DFT results

1. Ti4Mo2Si3C3 (C2/c): r²SCAN Fermi-level DOS projected onto Ti 3d orbitals (per eV per Ti atom) 0.71, Fermi-level DOS projected onto Mo 4d orbitals (per eV per Mo atom) 0.84, Fermi-level DOS projected onto Si 3p orbitals (per eV per Si atom) 0.19, Fermi-level DOS projected onto C 2p orbitals (per eV per C atom) 0.072
2. La2Rh4BiSb3 (P-4m2): r²SCAN Fermi-level DOS projected onto La 5d orbitals (per eV per La atom) 0.62, Fermi-level DOS projected onto La 4f orbitals (per eV per La atom) 0.11, Fermi-level DOS projected onto Rh 4d orbitals (per eV per Rh atom) 0.57, Fermi-level DOS projected onto Bi 6s orbitals (per eV per Bi atom) 0.068, Fermi-level DOS projected onto Bi 6p orbitals (per eV per Bi atom) 0.21, Fermi-level DOS projected onto Sb 5s orbitals (per eV per Sb atom) 0.030
3. SnTeSe (Pnma): r²SCAN+rVV10 Fermi-level DOS projected onto Sn 5s orbitals (per eV per Sn atom) 0.025, Fermi-level DOS projected onto Sn 5p orbitals (per eV per Sn atom) 0.058, Fermi-level DOS projected onto Te 5s orbitals (per eV per Te atom) 0.003, Fermi-level DOS projected onto Te 5p orbitals (per eV per Te atom) 0.22, Fermi-level DOS projected onto Se 4p orbitals (per eV per Se atom) 0.049
4. Yb3Cu2O4Br2 (I4/mmm): r²SCAN+rVV10 Fermi-level DOS projected onto Yb 5d orbitals (per eV per Yb atom) 0.034, Fermi-level DOS projected onto Yb 4f orbitals (per eV per Yb atom) 4.13, Fermi-level DOS projected onto Cu 3d orbitals (per eV per Cu atom) 0.29, Fermi-level DOS projected onto O 2p orbitals (per eV per O atom) 0.13, Fermi-level DOS projected onto Br 4p orbitals (per eV per Br atom) 0.015
5. SrMg2Zn9 (R-3m): r²SCAN Fermi-level DOS projected onto Sr 4d orbitals (per eV per Sr atom) 0.57, Fermi-level DOS projected onto Zn 3d orbitals (per eV per Zn atom) 0.007
6. SrIr2Al2 (I4/mmm): r²SCAN Fermi-level DOS projected onto Sr 4d orbitals (per eV per Sr atom) 0.28, Fermi-level DOS projected onto Ir 5d orbitals (per eV per Ir atom) 0.46, Fermi-level DOS projected onto Al 3p orbitals (per eV per Al atom) 0.29
7. Ba2PtInO6 (R-3m): r²SCAN Fermi-level DOS projected onto Ba 5d orbitals (per eV per Ba atom) 0.074, Fermi-level DOS projected onto Pt 5d orbitals (per eV per Pt atom) 1.73, Fermi-level DOS projected onto In 5s orbitals (per eV per In atom) 0.002, Fermi-level DOS projected onto In 5p orbitals (per eV per In atom) 0.047, Fermi-level DOS projected onto O 2p orbitals (per eV per O atom) 0.46
8. ordered YGe0.5Si0.5 (Pmc21): r²SCAN Fermi-level DOS projected onto Y 4d orbitals (per eV per Y atom) 0.64, Fermi-level DOS projected onto Ge 4s orbitals (per eV per Ge atom) 0.011, Fermi-level DOS projected onto Ge 4p orbitals (per eV per Ge atom) 0.15, Fermi-level DOS projected onto Si 3p orbitals (per eV per Si atom) 0.15
9. ScNb4Te8 (P63/mmc): r²SCAN+rVV10 Fermi-level DOS projected onto Sc 3d orbitals (per eV per Sc atom) 0.30, Fermi-level DOS projected onto Nb 4d orbitals (per eV per Nb atom) 0.95, Fermi-level DOS projected onto Te 5s orbitals (per eV per Te atom) 0.008, Fermi-level DOS projected onto Te 5p orbitals (per eV per Te atom) 0.11
10. GdAl (Pbcm): r²SCAN Fermi-level DOS projected onto Gd 5d orbitals (per eV per Gd atom) 0.78, Fermi-level DOS projected onto Gd 4f orbitals (per eV per Gd atom) 0.025, Fermi-level DOS projected onto Al 3p orbitals (per eV per Al atom) 0.26
11. CuSnSbTe3 (P21/m): r²SCAN+rVV10 Fermi-level DOS projected onto Te 5p orbitals (per eV per Te atom) 0.16
12. Sc4Pt3Ga (R-3m): r²SCAN Fermi-level DOS projected onto Sc 3d orbitals (per eV per Sc atom) 0.56, Fermi-level DOS projected onto Pt 5d orbitals (per eV per Pt atom) 0.25, Fermi-level DOS projected onto Ga 4s orbitals (per eV per Ga atom) 0.038, Fermi-level DOS projected onto Ga 4p orbitals (per eV per Ga atom) 0.33
13. CaIn12Sn6 (R-3): r²SCAN Fermi-level DOS projected onto Ca 3d orbitals (per eV per Ca atom) 0.43, Fermi-level DOS projected onto In 5s orbitals (per eV per In atom) 0.11, Fermi-level DOS projected onto In 5p orbitals (per eV per In atom) 0.32, Fermi-level DOS projected onto Sn 5s orbitals (per eV per Sn atom) 0.084, Fermi-level DOS projected onto Sn 5p orbitals (per eV per Sn atom) 0.39
14. Zr4AuGeC2 (P-6m2): r²SCAN Fermi-level DOS projected onto Zr 4d orbitals (per eV per Zr atom) 0.62, Fermi-level DOS projected onto Au 5d orbitals (per eV per Au atom) 0.078, Fermi-level DOS projected onto Ge 4s orbitals (per eV per Ge atom) 0.010, Fermi-level DOS projected onto Ge 4p orbitals (per eV per Ge atom) 0.20, Fermi-level DOS projected onto C 2p orbitals (per eV per C atom) 0.093
15. InCr2V2Te8 (Imm2): r²SCAN+rVV10 Fermi-level DOS projected onto In 5s orbitals (per eV per In atom) 0.017, Fermi-level DOS projected onto In 5p orbitals (per eV per In atom) 0.034, Fermi-level DOS projected onto Cr 3d orbitals (per eV per Cr atom) 0.091, Fermi-level DOS projected onto V 3d orbitals (per eV per V atom) 0.59, Fermi-level DOS projected onto Te 5s orbitals (per eV per Te atom) 0.008, Fermi-level DOS projected onto Te 5p orbitals (per eV per Te atom) 0.099
16. BiMoS (C2/m): r²SCAN+rVV10 Fermi-level DOS projected onto Bi 6s orbitals (per eV per Bi atom) 0.027, Fermi-level DOS projected onto Bi 6p orbitals (per eV per Bi atom) 0.21, Fermi-level DOS projected onto Mo 4d orbitals (per eV per Mo atom) 0.41, Fermi-level DOS projected onto S 3p orbitals (per eV per S atom) 0.075
17. Sr3AgZn3 (C2/m): r²SCAN Fermi-level DOS projected onto Sr 4d orbitals (per eV per Sr atom) 0.90, Fermi-level DOS projected onto Ag 4d orbitals (per eV per Ag atom) 0.032, Fermi-level DOS projected onto Zn 3d orbitals (per eV per Zn atom) 0.005
18. V3WFe2 (P4/mmm): r²SCAN Fermi-level DOS projected onto V 3d orbitals (per eV per V atom) 0.80, Fermi-level DOS projected onto W 5d orbitals (per eV per W atom) 0.39, Fermi-level DOS projected onto Fe 3d orbitals (per eV per Fe atom) 0.41
19. Ca4AgIn12 (Im-3m): r²SCAN Fermi-level DOS projected onto Ca 3d orbitals (per eV per Ca atom) 0.44, Fermi-level DOS projected onto Ag 4d orbitals (per eV per Ag atom) 0.042, Fermi-level DOS projected onto In 5s orbitals (per eV per In atom) 0.074, Fermi-level DOS projected onto In 5p orbitals (per eV per In atom) 0.37
20. SrLa2As3 (P-3m1): r²SCAN+rVV10 Fermi-level DOS projected onto Sr 4d orbitals (per eV per Sr atom) 0.32, Fermi-level DOS projected onto La 5d orbitals (per eV per La atom) 0.21, Fermi-level DOS projected onto La 4f orbitals (per eV per La atom) 0.16, Fermi-level DOS projected onto As 4s orbitals (per eV per As atom) 0.004, Fermi-level DOS projected onto As 4p orbitals (per eV per As atom) 1.28
21. HfMn4Al (F-43m): r²SCAN Fermi-level DOS projected onto Hf 5d orbitals (per eV per Hf atom) 0.46, Fermi-level DOS projected onto Mn 3d orbitals (per eV per Mn atom) 0.59, Fermi-level DOS projected onto Al 3p orbitals (per eV per Al atom) 0.28
22. Mg2CuIn (Amm2): r²SCAN Fermi-level DOS projected onto Cu 3d orbitals (per eV per Cu atom) 0.055, Fermi-level DOS projected onto In 5s orbitals (per eV per In atom) 0.064, Fermi-level DOS projected onto In 5p orbitals (per eV per In atom) 0.45
23. Ta3Nb2In (C2/m): r²SCAN Fermi-level DOS projected onto Ta 5d orbitals (per eV per Ta atom) 0.83, Fermi-level DOS projected onto Nb 4d orbitals (per eV per Nb atom) 0.86, Fermi-level DOS projected onto In 5s orbitals (per eV per In atom) 0.060, Fermi-level DOS projected onto In 5p orbitals (per eV per In atom) 0.37
24. Ti4Sn2CN (P-3m1): r²SCAN Fermi-level DOS projected onto Ti 3d orbitals (per eV per Ti atom) 0.95, Fermi-level DOS projected onto Sn 5s orbitals (per eV per Sn atom) 0.031, Fermi-level DOS projected onto Sn 5p orbitals (per eV per Sn atom) 0.23, Fermi-level DOS projected onto C 2p orbitals (per eV per C atom) 0.044, Fermi-level DOS projected onto N 2p orbitals (per eV per N atom) 0.068
25. PdCu14Ge (Amm2): r²SCAN Fermi-level DOS projected onto Pd 4d orbitals (per eV per Pd atom) 0.26, Fermi-level DOS projected onto Cu 3d orbitals (per eV per Cu atom) 0.11, Fermi-level DOS projected onto Ge 4s orbitals (per eV per Ge atom) 0.054, Fermi-level DOS projected onto Ge 4p orbitals (per eV per Ge atom) 0.53
26. MnCoAlB2 (Amm2): r²SCAN Fermi-level DOS projected onto Mn 3d orbitals (per eV per Mn atom) 0.71, Fermi-level DOS projected onto Co 3d orbitals (per eV per Co atom) 1.05, Fermi-level DOS projected onto Al 3p orbitals (per eV per Al atom) 0.14, Fermi-level DOS projected onto B 2p orbitals (per eV per B atom) 0.14
27. Zn2InGa8 (Cm): r²SCAN Fermi-level DOS projected onto Zn 3d orbitals (per eV per Zn atom) 0.012, Fermi-level DOS projected onto In 5s orbitals (per eV per In atom) 0.11, Fermi-level DOS projected onto In 5p orbitals (per eV per In atom) 0.28, Fermi-level DOS projected onto Ga 4s orbitals (per eV per Ga atom) 0.093, Fermi-level DOS projected onto Ga 4p orbitals (per eV per Ga atom) 0.24
28. Sr8Ag2Zn (Cm): r²SCAN Fermi-level DOS projected onto Sr 4d orbitals (per eV per Sr atom) 0.67, Fermi-level DOS projected onto Ag 4d orbitals (per eV per Ag atom) 0.024, Fermi-level DOS projected onto Zn 3d orbitals (per eV per Zn atom) 0.004
29. NdPdP (P63/mmc): r²SCAN Fermi-level DOS projected onto Nd 5d orbitals (per eV per Nd atom) 0.57, Fermi-level DOS projected onto Pd 4d orbitals (per eV per Pd atom) 0.088, Fermi-level DOS projected onto P 3p orbitals (per eV per P atom) 0.11
30. Sc2Zr3Ni4 (P21/c): r²SCAN Fermi-level DOS projected onto Sc 3d orbitals (per eV per Sc atom) 0.76, Fermi-level DOS projected onto Zr 4d orbitals (per eV per Zr atom) 0.94, Fermi-level DOS projected onto Ni 3d orbitals (per eV per Ni atom) 0.37
31. BaMg2Si2 (P21/m): r²SCAN Fermi-level DOS projected onto Ba 5d orbitals (per eV per Ba atom) 0.14, Fermi-level DOS projected onto Si 3p orbitals (per eV per Si atom) 0.27
32. InPu2F8 (Cm): r²SCAN+U Fermi-level DOS projected onto In 5s orbitals (per eV per In atom) 0.012, Fermi-level DOS projected onto In 5p orbitals (per eV per In atom) 0.005, Fermi-level DOS projected onto Pu 6d orbitals (per eV per Pu atom) 0.019, Fermi-level DOS projected onto Pu 5f orbitals (per eV per Pu atom) 3.93, Fermi-level DOS projected onto F 2p orbitals (per eV per F atom) 0.049